ordered Mg₀.₇₅Cd₀.₂₅Te (space group P-43m), antisite Cd on the Te sublattice (Cd(Te)) by DD-RSH-CAM (remark: further charges may be stable) => transition level ε(+2/+4) measured from the VBM 0.36 eV, transition level ε(+2/+4) measured down from the CBM 2.98 eV, transition level ε(+1/+2) measured from the VBM 1.93 eV, transition level ε(+1/+2) measured down from the CBM 1.41 eV, transition level ε(0/+1) measured from the VBM 2.01 eV, transition level ε(0/+1) measured down from the CBM 1.33 eV
NaPO3 (space group P-1), O vacancy, site 2i at 0.13 0.73 0.51 by HSE (remark: further charges may be stable) => transition level ε(0/+2) measured from the VBM 2.67 eV, transition level ε(0/+2) measured down from the CBM 4.53 eV
ordered Sr₀.₇₅Ca₀.₂₅O (space group Cmmm), O-site F (F(O)), 4i position, fractional coordinates 0, 0.26, 0 by r2SCAN with HSE06 band edges => transition level ε(0/+1) measured from the VBM 4.79 eV, transition level ε(0/+1) measured down from the CBM 0.02 eV
CdI2-type SnSe₂, Se interstitial (Seᵢ) by r2SCAN+rVV10 with HSE06 band edges => transition level ε(0/+2) measured from the VBM 0.64 eV, transition level ε(0/+2) measured down from the CBM 0.66 eV